DFT results

monoclinic GeSiS₃ [P2₁/c, #14], conduction-band electrons by HSE06 + spin-orbit coupling → Seebeck coefficient at 300 K and a carrier concentration of 1e+18 cm⁻³ -424 uV/K, Seebeck coefficient at 300 K and a carrier concentration of 1e+19 cm⁻³ -232 uV/K, Seebeck coefficient at 300 K and a carrier concentration of 1e+20 cm⁻³ -83 uV/K